Simulation summary

GaRh2Zn5 (Pbam, No. 55) by r²SCAN -> plasma frequency 5.29 eV, rms Fermi velocity 6.38 ×10⁵ m/s, resistivity times mean free path 11.9 ×10⁻¹⁶ Ω m², lowest plasma frequency 4.92 eV, highest plasma frequency 5.82 eV, resistivity times mean free path along best axis 10.5 ×10⁻¹⁶ Ω m²
Ag3Pt2 (Pm, No. 6) by r²SCAN -> plasma frequency 5.01 eV, rms Fermi velocity 5.96 ×10⁵ m/s, resistivity times mean free path 13.1 ×10⁻¹⁶ Ω m², lowest plasma frequency 4.09 eV, highest plasma frequency 6.31 eV, resistivity times mean free path along best axis 8.19 ×10⁻¹⁶ Ω m²